Within PBEsol+DMFT, RhTeS2 in C2/m is found to have an electronic heat capacity coefficient γ of 2.856 mJ/(mol K²).